Q: What does r²SCAN+rVV10 give for cubic Bi2CdS4 (bismuth cadmium sulfide) [Fd-3m]?
A: The cell volume (56 atoms) is 1491 Å³.

Q: What does LAK give for Li2ZnGe [F-43m]?
A: The unit cell volume (16 atoms) is 231.6 Å³ and the volume per atom is 14.48 Å³.

Q: What does HSE06 give for orthorhombic RbOH [Cmc21]?
A: The volume of the unit cell is 195.4 Å³ and the number of atoms in the cell is 12.

Q: What does r2SCAN give for orthorhombic Ni2Co3O8 (nickel cobalt oxide) [Imm2]?
A: The conventional cell volume (26 atoms) is 253.0 Å³.

Task: estimate the PBEsol result for tetragonal Pb4MgS3Se2 [I4mm].
Answer: unit cell volume 508.0 Å³ and number of atoms in the cell 20

Q: What does r²SCAN+rVV10 give for tetragonal AuBr (gold bromide) [P42/ncm]?
A: The conventional cell volume is 218.8 Å³ and the number of formula units Z is 4.

Q: What does r2SCAN give for orthorhombic Mn5Ga3Ge2 (manganese gallium germanide) [Cmcm]?
A: The unit-cell volume is 611.2 Å³ and the number of formula units Z is 4.

Q: What does PET-OMat-S (machine-learned potential) give for ZrTiCr2Fe2 [Amm2]?
A: The unit-cell volume is 328.2 Å³ and the number of atoms in the cell is 24.

Q: What does TM give for rhombohedral PbTl2Se2O8 [R-3m]?
A: The conventional cell volume (hexagonal axes, Z = 3) is 623.6 Å³ and the volume per atom is 15.99 Å³.

Task: estimate the TPSS result for orthorhombic Ta2ZrSi6 (tantalum zirconium silicide) [C222].
Answer: unit cell volume 269.2 Å³, number of atoms in the cell 18 and volume per atom 14.96 Å³

Q: What does LAK give for Li7P5 [Cm]?
A: The unit-cell volume is 389.3 Å³, the number of atoms in the cell is 24 and the volume per atom is 16.22 Å³.

Q: What does r2SCAN give for orthorhombic Ir2CoNiRh2Al8 [Imm2]?
A: The conventional cell volume is 397.0 Å³ and the number of formula units Z is 2.

Task: estimate the r2SCAN result for cubic Mg-Ta-Co compound MgTaCo2 [Fm-3m].
Answer: unit cell volume (Z = 4) 219.8 Å³

Q: What does r2SCAN give for tetragonal Sr4In2Au6SnGe7 [I-42m]?
A: The volume of the conventional unit cell is 901.0 Å³, the number of formula units Z is 2 and the volume per atom is 22.52 Å³.

Task: estimate the PBEsol result for tetragonal CoPtGeSi [P4mm].
Answer: volume of the unit cell (4 atoms) 53.88 Å³ and volume per atom 13.47 Å³

Q: What does PBEsol give for TmNi4In [F-43m]?
A: The volume of the conventional unit cell (Z = 4) is 328.8 Å³.

Q: What does PBEsol give for hexagonal Pd-In compound PdIn3 [P63/mmc]?
A: The unit-cell volume is 196.5 Å³ and the number of formula units Z is 2.

Task: estimate the r²SCAN+SOC result for orthorhombic Ta-V-Ga compound TaVGa2 [Amm2].
Answer: conventional cell volume 122.5 Å³, number of atoms in the cell 8 and volume per atom 15.31 Å³

Task: estimate the r2SCAN result for CaVO3 [C2/m].
Answer: unit cell volume (20 atoms) 213.6 Å³

Task: estimate the r2SCAN result for monoclinic Na2AgP4O12 [C2/c].
Answer: volume of the unit cell 1039 Å³, number of formula units Z 4 and volume per atom 13.67 Å³

Task: estimate the HSE06 result for orthorhombic Mg-Al-In compound Mg2Al5In [C222].
Answer: unit-cell volume 300.4 Å³ and number of atoms in the cell 16

Q: What does MACE-MPA-0 (machine-learned potential) give for tetragonal Nb-Mn-In compound Nb2MnIn [P4/mmm]?
A: The cell volume V is 69.86 Å³ and the number of atoms in the cell is 4.

Q: What does PET-MAD-S 1.6+D3(BJ) (machine-learned potential) give for Sb2STe2 [C2/m]?
A: The volume of the conventional unit cell is 300.2 Å³, the number of formula units Z is 2 and the volume per atom is 30.02 Å³.

Task: estimate the r2SCAN result for hexagonal Zr5Ru19P12 (zirconium ruthenium phosphide) [P-62m].
Answer: unit cell volume (36 atoms) 512.6 Å³ and volume per atom 14.24 Å³